Simulation summary

* C11H15N3O5 (P-1): r2SCAN+rVV10 elastic constant (C45) 0.0 GPa, elastic constant (C46) 0.0 GPa, elastic constant (C56) -0.7 GPa
* Rh2ZnGa (Fm-3m): r2SCAN elastic constant (C11) 315 GPa, elastic constant (C12) 156 GPa, elastic constant (C44) 109 GPa
* Mn5Sb(PO4)6 (P1): r2SCAN+U elastic constant (C24) 17.0 GPa, elastic constant (C25) -9.3 GPa, elastic constant (C26) 15.2 GPa, elastic constant (C34) 14.9 GPa, elastic constant (C35) -13.0 GPa, elastic constant (C36) 6.7 GPa
* Y4Mg5Co2 (P2/m): r2SCAN elastic constant (C46) -5.2 GPa
* Rb3Fe2S4 (Pnma): r2SCAN+rVV10 elastic constant (C44) 13.3 GPa, elastic constant (C55) 14.3 GPa, elastic constant (C66) 14.7 GPa
* GdScSi (I4/mmm): r2SCAN elastic constant (C11) 128 GPa, elastic constant (C12) 48.5 GPa, elastic constant (C13) 39.5 GPa, elastic constant (C33) 173 GPa, elastic constant (C44) 47.5 GPa, elastic constant (C66) 73.2 GPa
* MoCrRuPt (Pmmm): r2SCAN elastic constant (C11) 350 GPa, elastic constant (C12) 203 GPa, elastic constant (C13) 180 GPa, elastic constant (C22) 413 GPa, elastic constant (C23) 156 GPa, elastic constant (C33) 335 GPa
* CoFeSb4O12 (Cmmm): r2SCAN+U elastic constant (C44) 92.4 GPa, elastic constant (C55) 98.5 GPa, elastic constant (C66) 46.3 GPa
* MgZn2Al6 (C2/m): r2SCAN elastic constant (C44) 39.5 GPa, elastic constant (C55) 33.8 GPa, elastic constant (C66) 32.4 GPa, elastic constant (C15) 0.9 GPa, elastic constant (C25) 0.1 GPa, elastic constant (C35) 0.5 GPa
* Ti4Fe2Ga5 (P2/m): r2SCAN elastic constant (C46) 1.6 GPa
* CaLaAuTe3 (Cmcm): r2SCAN+rVV10 elastic constant (C44) 6.4 GPa, elastic constant (C55) 20.7 GPa, elastic constant (C66) 17.0 GPa
* Mg2Ga5Al2 (P-1): r2SCAN elastic constant (C44) 21.4 GPa, elastic constant (C55) 20.8 GPa, elastic constant (C66) 20.2 GPa, elastic constant (C14) 7.1 GPa